First-principles data

Compound & Space group & Functional & Result \\
\hline
Heusler TaNi2Ga & - & r²SCAN & unit cell volume 207.7 Å³; number of atoms in the cell 16 \\
PbGe & I-4m2 & PET-MAD-S 1.6 (machine-learned potential) & unit cell volume (Z = 2) 104.0 Å³; volume per atom 25.99 Å³ \\
Ta4Fe4Bi3Sb & P-43m & rSCAN & unit cell volume 216.7 Å³; number of formula units Z 1 \\
indium sulfide (In2S3) & I41/amd & r²SCAN & unit cell volume (Z = 16) 1925 Å³ \\